Crystal & Symmetry & Functional & Remark & Result \\
\hline
niobium nitride Nb3N2 & R-3c, rhombohedral & r²SCAN & - & magnetization M 0.00 μB/atom \\
Y-Ru-Al compound YRu2Al10 & Cmcm, orthorhombic & r²SCAN & metallic, and in good metals electrons carry most of the heat & K/G 1.64; longitudinal wave velocity 7.10 km/s; speed of sound (transverse waves) 4.12 km/s; average sound velocity 4.57 km/s; θ_D 539 K; minimum lattice thermal conductivity 1.3 W/(m·K) \\
lanthanum magnesium vanadium oxide La2MgVO6 & P2_1/c, monoclinic & r2SCAN+U & - & ⟨q_Bader⟩(La) 2.15 e; ⟨q_Bader⟩(Mg) 1.75 e; ⟨q_Bader⟩(V) 2.20 e; ⟨q_Bader⟩(O) -1.37 e \\
ordered HgGeAs1.5P0.5 & C2, monoclinic & r2SCAN + spin-orbit coupling & The undoped crystal's own electrons and holes change the coefficient by 10 μV/K or more up to 10¹⁹ per cm³ at 300 K, up to 10¹⁹ at 600 K and up to 10²⁰ at 900 K, and the second set's often at heavier doping and lower temperature too. Those values, of which some even have their sign reversed, hang on the gap, and on giving electrons and holes the same relaxation time. r2SCAN usually makes a gap too narrow. HSE06 gives these bands a gap of 0.04 eV & intrinsic conductivity per unit relaxation time (σ/τ) along the best-conducting principal axis at T = 300 K 0.83 ×10¹⁸ per Ω m s; intrinsic conductivity per unit relaxation time (σ/τ) along the best-conducting principal axis at T = 600 K 2.3 ×10¹⁸ per Ω m s; intrinsic conductivity per unit relaxation time (σ/τ) along the best-conducting principal axis at T = 900 K 4.0 ×10¹⁸ per Ω m s; electrical conductivity divided by relaxation time (undoped, second-best conducting axis, 300 K) 0.38 ×10¹⁸ per Ω m s; electrical conductivity divided by relaxation time (undoped, second-best conducting axis, 600 K) 1.4 ×10¹⁸ per Ω m s; electrical conductivity divided by relaxation time (undoped, second-best conducting axis, 900 K) 2.8 ×10¹⁸ per Ω m s \\